DFT results

- ScKSiSe2S2 [P2_1, no. 4]: HSE06 hybrid DFT volume of the unit cell (Z = 2) 352.8 Å³
- Pb2Sn2SSe2Te [Pmmm, no. 47]: DFT-LDA volume of the unit cell 215.4 Å³, number of formula units Z 1, volume per atom 26.93 Å³
- KNbO2 [P21/m]: r2SCAN+rVV10 volume of the unit cell 102.5 Å³, number of formula units Z 2
- LaAg2In3 [Immm]: r2SCAN meta-GGA volume of the unit cell 586.1 Å³, number of atoms in the cell 24, volume per atom 24.42 Å³
- C26H18N4 [P-1, no. 2]: r2SCAN+rVV10 volume of the unit cell (Z = 1) 461.3 Å³
- Ge5Nb12SiTe24 [P-1, no. 2]: r2SCAN+rVV10 volume of the unit cell 1113 Å³, number of atoms in the cell 42, volume per atom 26.49 Å³
- AlCrTiC [P6_3mc, no. 186]: MACE-MPA-0 (machine-learned potential) volume of the unit cell (8 atoms) 99.23 Å³, volume per atom 12.40 Å³
- FeC2 [Pmmn, no. 59]: DFT (PBEsol) volume of the unit cell (Z = 2) 43.89 Å³
- Zr2CN [P4/mmm]: PET-MAD-S 1.6 (machine-learned potential) volume of the unit cell (4 atoms) 50.42 Å³
- Mo4Bi3LaN12 [C2, no. 5]: r2SCAN meta-GGA volume of the unit cell 663.3 Å³, number of atoms in the cell 40
- Pb2SrCaTe4 [P2/m]: DFT (PBEsol) volume of the unit cell (8 atoms) 270.9 Å³
- PtTa5 [C2/m, no. 12]: EAM (force field) volume of the unit cell (12 atoms) 214.0 Å³